DFT results

crystal	space group	functional	elastic tensor component C11 [GPa]	elastic tensor component C12 [GPa]	elastic tensor component C13 [GPa]	elastic tensor component C22 [GPa]	elastic tensor component C23 [GPa]	elastic tensor component C33 [GPa]
Sc2SbSe	Pnma	DFT (r2SCAN)	134	46.9	58.4	116	48.7	132